Computed values

| Formula | Space group | Theory | VRH Poisson's ratio | Longitudinal wave velocity of the polycrystalline aggregate [km s⁻¹] | Aggregate shear-wave velocity V$_{S}$ [km s⁻¹] | Debye temperature derived from elastic moduli [K] |
|---|---|---|---|---|---|---|
| Ba2IrZnS6 | Fm-3m | PBEsol | 0.419 | 4.061 | 1.519 | 184.6 |